First-principles data

Formula & Symmetry & Method & Result \\
\hline
Ca$_{2}$Mo$_{3}$O$_{8}$ & P-1 & r2SCAN+U & rms atomic displacement of calcium per Cartesian direction at 298 K 0.082 Å; rms atomic displacement of molybdenum per Cartesian direction at 298 K 0.069 Å; rms atomic displacement of oxygen per Cartesian direction at 298 K 0.084 Å \\
strontium chlorapatite (Sr$_{5}$(PO$_{4}$)$_{3}$Cl) & - & DFT-r2SCAN & rms atomic displacement of strontium per Cartesian direction at 298 K 0.088 Å; rms atomic displacement of phosphorus per Cartesian direction at 298 K 0.074 Å; rms atomic displacement of oxygen per Cartesian direction at 298 K 0.108 Å; rms atomic displacement of chlorine per Cartesian direction at 298 K 0.108 Å \\
BaZn2O3 & Immm & DFT-r2SCAN & rms atomic displacement of barium per Cartesian direction at 298 K 0.087 Å; rms atomic displacement of zinc per Cartesian direction at 298 K 0.079 Å; rms atomic displacement of oxygen per Cartesian direction at 298 K 0.089 Å \\
ScCu$_{2}$ & I4/mmm & DFT-r2SCAN & rms atomic displacement of scandium per Cartesian direction at 298 K 0.081 Å; rms atomic displacement of copper per Cartesian direction at 298 K 0.102 Å \\
tetragonal FeSe & - & r2SCAN+rVV10 & rms atomic displacement of iron per Cartesian direction at 298 K 0.112 Å; rms atomic displacement of selenium per Cartesian direction at 298 K 0.112 Å \\
Cu$_{2}$MgO$_{4}$ & I4$_{1}$/amd & DFT-r2SCAN & rms atomic displacement of copper per Cartesian direction at 298 K 0.081 Å; rms atomic displacement of magnesium per Cartesian direction at 298 K 0.090 Å; rms atomic displacement of oxygen per Cartesian direction at 298 K 0.094 Å \\
K2NaCo(NO2)6 & Fm-3 & r2SCAN+U & rms atomic displacement of potassium per Cartesian direction at 298 K 0.147 Å; rms atomic displacement of sodium per Cartesian direction at 298 K 0.165 Å; rms atomic displacement of cobalt per Cartesian direction at 298 K 0.093 Å; rms atomic displacement of nitrogen per Cartesian direction at 298 K 0.109 Å; rms atomic displacement of oxygen per Cartesian direction at 298 K 0.142 Å \\
Sr$_{3}$NiPtO$_{6}$ & R-3c & r2SCAN+U & rms atomic displacement of strontium per Cartesian direction at 298 K 0.075 Å; rms atomic displacement of nickel per Cartesian direction at 298 K 0.083 Å; rms atomic displacement of platinum per Cartesian direction at 298 K 0.054 Å; rms atomic displacement of oxygen per Cartesian direction at 298 K 0.084 Å \\
GdCo$_{3}$B$_{2}$ & P6/mmm & DFT-r2SCAN & rms atomic displacement of gadolinium per Cartesian direction at 298 K 0.066 Å; rms atomic displacement of cobalt per Cartesian direction at 298 K 0.059 Å; rms atomic displacement of boron per Cartesian direction at 298 K 0.070 Å \\
Tb$_{2}$OS$_{2}$ & P2$_{1}$/c & DFT-r2SCAN & rms atomic displacement of terbium per Cartesian direction at 298 K 0.075 Å; rms atomic displacement of oxygen per Cartesian direction at 298 K 0.078 Å; rms atomic displacement of sulfur per Cartesian direction at 298 K 0.085 Å \\
perovskite-type YRh$_{3}$B & Pm-3m & DFT-r2SCAN & rms atomic displacement of yttrium per Cartesian direction at 298 K 0.069 Å; rms atomic displacement of rhodium per Cartesian direction at 298 K 0.067 Å; rms atomic displacement of boron per Cartesian direction at 298 K 0.075 Å \\
BaHf(PO$_{4}$)$_{2}$ & P-3 & DFT-r2SCAN & rms atomic displacement of barium per Cartesian direction at 298 K 0.112 Å; rms atomic displacement of hafnium per Cartesian direction at 298 K 0.073 Å; rms atomic displacement of phosphorus per Cartesian direction at 298 K 0.076 Å; rms atomic displacement of oxygen per Cartesian direction at 298 K 0.113 Å \\
HfTaVO$_{6}$ & P4$_{2}$nm & r2SCAN+U & rms atomic displacement of hafnium per Cartesian direction at 298 K 0.063 Å; rms atomic displacement of tantalum per Cartesian direction at 298 K 0.060 Å; rms atomic displacement of vanadium per Cartesian direction at 298 K 0.060 Å; rms atomic displacement of oxygen per Cartesian direction at 298 K 0.076 Å \\
NASICON-type RbHf$_{2}$(PO$_{4}$)$_{3}$ & - & DFT-r2SCAN & rms atomic displacement of rubidium per Cartesian direction at 298 K 0.181 Å; rms atomic displacement of hafnium per Cartesian direction at 298 K 0.063 Å; rms atomic displacement of phosphorus per Cartesian direction at 298 K 0.070 Å; rms atomic displacement of oxygen per Cartesian direction at 298 K 0.111 Å \\
apatite-type Sr$_{5}$(PO$_{4}$)$_{3}$F & - & DFT-r2SCAN & rms atomic displacement of strontium per Cartesian direction at 298 K 0.087 Å; rms atomic displacement of phosphorus per Cartesian direction at 298 K 0.072 Å; rms atomic displacement of oxygen per Cartesian direction at 298 K 0.106 Å; rms atomic displacement of fluorine per Cartesian direction at 298 K 0.155 Å \\
LiMnAs & P4/nmm & DFT-r2SCAN & rms atomic displacement of lithium per Cartesian direction at 298 K 0.130 Å; rms atomic displacement of manganese per Cartesian direction at 298 K 0.094 Å; rms atomic displacement of arsenic per Cartesian direction at 298 K 0.089 Å \\
Dy$_{2}$O$_{2}$S & P-3m1 & DFT-r2SCAN & rms atomic displacement of dysprosium per Cartesian direction at 298 K 0.062 Å; rms atomic displacement of oxygen per Cartesian direction at 298 K 0.072 Å; rms atomic displacement of sulfur per Cartesian direction at 298 K 0.072 Å \\
Al2Se3 & Cc & r2SCAN+rVV10 & rms atomic displacement of aluminum per Cartesian direction at 298 K 0.102 Å; rms atomic displacement of selenium per Cartesian direction at 298 K 0.105 Å \\
ZnBr$_{2}$ & I4$_{1}$/acd & r2SCAN+rVV10 & rms atomic displacement of zinc per Cartesian direction at 298 K 0.156 Å; rms atomic displacement of bromine per Cartesian direction at 298 K 0.162 Å \\
ScBe5 & P6/mmm & DFT-r2SCAN & rms atomic displacement of scandium per Cartesian direction at 298 K 0.067 Å; rms atomic displacement of beryllium per Cartesian direction at 298 K 0.077 Å \\
Zr$_{5}$Ga$_{2}$C$_{3}$ & R-3m & DFT-r2SCAN & rms atomic displacement of zirconium per Cartesian direction at 298 K 0.056 Å; rms atomic displacement of gallium per Cartesian direction at 298 K 0.135 Å; rms atomic displacement of carbon per Cartesian direction at 298 K 0.065 Å \\
VF$_{4}$ & P2$_{1}$/c & r2SCAN+U+rVV10 & rms atomic displacement of vanadium per Cartesian direction at 298 K 0.093 Å; rms atomic displacement of fluorine per Cartesian direction at 298 K 0.130 Å \\
alpha-Cu$_{2}$As$_{2}$O$_{7}$ & - & DFT-r2SCAN & rms atomic displacement of copper per Cartesian direction at 298 K 0.096 Å; rms atomic displacement of arsenic per Cartesian direction at 298 K 0.081 Å; rms atomic displacement of oxygen per Cartesian direction at 298 K 0.122 Å \\
InAlMoO$_{6}$ & P4$_{2}$nm & DFT-r2SCAN & rms atomic displacement of indium per Cartesian direction at 298 K 0.066 Å; rms atomic displacement of aluminum per Cartesian direction at 298 K 0.064 Å; rms atomic displacement of molybdenum per Cartesian direction at 298 K 0.055 Å; rms atomic displacement of oxygen per Cartesian direction at 298 K 0.073 Å \\